Simulation summary

YNi6Ga6 (space group Immm) was studied in r2SCAN, where its total magnetic moment equals 0.40 μB per formula unit.
Co3Ge (space group Pm-3m) was studied in r2SCAN, where its total magnetic moment equals 4.79 μB per formula unit.